DFT results

r²SCAN gives ScGeAsTe4 [Pnma] a unit cell volume (Z = 4) of 867.4 Å³ and a volume per atom of 30.98 Å³.